Simulation summary

According to r2SCAN meta-GGA, ordered SrGa$_{1.5}$Al$_{0.5}$ (P-6m2) has a line resistivity at 8 nm linewidth and 300 K (square cross-section, r2SCAN with any spin-orbit coupling correction) of 41.1 μΩ cm, an electron Drude lifetime τ$_D$ at T = 300 K from r2SCAN, with spin–orbit correction if any of 11.5 fs, a phonon contribution to the electrical resistivity at 77 K (Ziman formula) of 5.25 μΩ cm, a Drude plasma energy at the r2SCAN level, with any correction for the spin-orbit interaction of 3.75 eV, a r2SCAN phonon-limited temperature coefficient of resistivity α at 300 K with any correction for spin-orbit coupling of 0.359 % per K and a r2SCAN electrical resistivity anisotropy ratio (max/min, including any SOC correction) of 2.44.